DFT results

PBEsol+SOC gives SrAuIn3 (I4mm) a superconducting pairing gap of 0.037 meV, a superconducting London penetration depth of 43 nm, a coherence length of 3400 nm, a phonon-enhanced Sommerfeld coefficient of 6.7 mJ/(K² mol of formula units), a total DOS at the Fermi level (both spins) of 0.40 per eV per atom and an unscreened plasma energy ħω_pl of 5.5 eV.
r2SCAN gives SrYAu2Ga4 (Amm2, #38) a ⟨q_Bader⟩(Sr) of 1.33 e, a ⟨q_Bader⟩(Y) of 1.69 e, a ⟨q_Bader⟩(Au) of -1.28 e and a ⟨q_Bader⟩(Ga) of -0.11 e.
the study of a defect (r2SCAN+rVV10, along one configuration coordinate) predicts that Cu_Zn in Zn3TeSe2 (Cc, #9) has a full width at half maximum of the defect emission at 300 K of 0.22 eV and a Huang–Rhys parameter S of the defect center of 8.3.
HSE06 predicts that Ir_Zr in glassy ZrO2 (remark: this method failed its lab check; a learned potential made the glass) has a SD of the (+1/0) level above EV over sites of 0.33 eV, a SD of the (0/-1) level above EV over sites of 0.36 eV, a SD of the (-1/-2) level above EV over sites of 0.48 eV, a SD of the (-2/-3) level above EV over sites of 0.56 eV, a SD of the (+1/-1) level above EV over sites of 0.27 eV and a SD of the (-1/-3) level above EV over sites of 0.41 eV.
HSE06 gives Mg2CdTe3 (Cc, #9) a calculated bandgap of 2.65 eV.
rVV10 predicts that Ca2In2S5 (P-3m1, #164) (biaxially strained by +0.8% in the (0001) plane) has a lowest ω_opt(Γ) (< 0 if imaginary) of 31.04 1/cm.
r2SCAN predicts that V6ZnAl5 (Immm, #71) has an elastic shear modulus of 82.3 GPa, a Young modulus of 200 GPa, a ν of 0.21, a density of 4.81 g/cm3, a bulk modulus −V(∂P/∂V) of 115 GPa and a universal anisotropy index A^U of 1.2.
derived from AMSET without the carriers' screening of phonons (r2SCAN's bands fitted to HSE06's, with spin-orbit coupling), and from the phonons' Boltzmann equation (r2SCAN+rVV10) predicts that Zn2AuInTe4 (I-4, #82) (temperature: 600, bands: hse06, carriers: holes, doping: 19) has a maximum p-type thermoelectric figure of merit at 600 K (κL scaled from 300 K) of 1.18.
r2SCAN gives Ni5O6 (C2/m) an atomic volume of 9.5 Å³ per atom.
r2SCAN gives Zr3PdPtAuZn3 (P-6, #174) an elastic constant C11 of 219 GPa, an elastic constant C12 of 110 GPa, an elastic constant C13 of 128 GPa, an elastic constant C33 of 146 GPa and an elastic constant C44 of 66.1 GPa.
the study of a defect in DD-RSH-CAM (with r2SCAN's lattice and size correction) gives C_i in 8H-carborundum a min(ET − EV, EC − ET) for the deepest defect level in DD-RSH-CAM of 1.19 eV.
r2SCAN+rVV10 predicts that Ti2AlC(0001) (P63/mmc)/WC(10-11) (P-6m2) has an interface separation energy of 4.93 J/m2, a shortest nearest-neighbour distance across the interface of 2.33 Å and a ΔΦ (Ti2AlC relative to WC) of 0.61 eV.
r2SCAN with the coupling to phonons gives Zr3NbNi2 (Fd-3m, #227) (spin-orbit: if heavy) a γ (r2SCAN, with SOC correction if any) of 39.58 mJ/(mol K²).
HSE06 predicts that TlCdBr2F (P21/m) has a calculated energy band gap of an isolated layer of 4.40 eV.
r2SCAN predicts that Cs3SrCd2F9 (P-3m1, #164) has a conduction-band density-of-states effective mass of 0.51 m0, an effective density of states for electrons at T = 300 K of 9.2e+18 per cm³, an energy distance from the lowest conduction band to the next of 2.41 eV, an effective mass of a hole (m*h) of 2.0 m0, an effective hole mass for density of states calculations of 10 m0 and an effective density of states for holes at T = 300 K of 8e+20 per cm³.
r2SCAN predicts that Sc3Mg2Pd (Cmmm, #65) has a Sc 3d partial density of states at the Fermi level per eV per Sc atom of 0.93 and a Pd 4d partial density of states at the Fermi level per eV per Pd atom of 0.15.
PBEsol predicts that KCd2InSe4 (I-42m, #121) (remark: doubtful: it relaxed to a cell whose proportions differ from the given one's by over 8%) has a lowest ω_opt(Γ) (< 0 if imaginary) of 32.04 1/cm, a mean clamped-ion dielectric constant of 6.857 and a direction-averaged n(0) of 2.619.
r2SCAN+rVV10 predicts that CrTaTe4 (C2/m, #12) has a slope of ln(magnetic moment) vs. ln(volume) of 0.27 and a bulk modulus −V(∂P/∂V) of 26.5 GPa.
r2SCAN+rVV10 gives a (11-20)-oriented surface of ordered Sr0.5Ca0.5Se0.5S0.5 (R3m, #160) a surface energy σ of 1.01 J/m2.
r2SCAN predicts that ordered Mg1.5Zn0.5Rh (Cmmm, #65) has a N(EF) of 0.50 per eV per atom.
r2SCAN+rVV10 predicts that AgAuSe4 (P21/m, #11) has an elastic shear modulus of 18.3 GPa, a Young modulus of 47.5 GPa, a ν of 0.29, a density of 7.37 g/cm3, a bulk modulus −V(∂P/∂V) of 34.3 GPa and a universal anisotropy index A^U of 2.5.
r2SCAN predicts that NbRu3Al2 (P4/mmm, #123) has an incompressibility of 231 GPa.
r2SCAN predicts that Sr2Zn3Al2 (C2/m, #12) has a resistivity × MFP, worst axis of 29.5 ×10⁻¹⁶ Ω m².
r2SCAN+U predicts that CsMn2PuCl8 (R-3) has a spontaneous magnetization of 0.48 T.